Calculated properties

Task: estimate the PBEsol+DMFT result for ruthenium iridium oxide (RuIrO4) (I4_1md).
Answer: γel 10.476 mJ/(mol K²)

Q: What does PBEsol+DMFT give for zirconium molybdenum silicide (ZrMoSi) (Pnma)?
A: The γel is 3.957 mJ/(mol K²).

Task: estimate the PBEsol+DMFT result for intermetallic SrPdNiGa5 (Imm2) ([100]–[001] shear strain: +6.75%).
Answer: γel 5.728 mJ/(mol K²)

Q: What does PBEsol+DMFT give for titanium nitride (TiN) (P6_3/mmc)?
A: The γel is 2.348 mJ/(mol K²).
When TiN (Fm-3m) is measured, the Sommerfeld coefficient is 2.5 mJ/(mol K²) (low-temperature specific heat).

Task: estimate the PBEsol+DMFT result for VPd5 (Cmmm).
Answer: γel 32.058 mJ/(mol K²)

Task: estimate the PBEsol+DMFT result for intermetallic CoPtCu (I4mm).
Answer: γel 64.65 mJ/(mol K²)

Q: What does PBEsol+DMFT give for RhAgCuAl5 (P3m1)?
A: The γel is 5.968 mJ/(mol K²).

Q: What does PBEsol+DMFT give for intermetallic ScNi (Pm-3m)?
A: The γel is 3.458 mJ/(mol K²).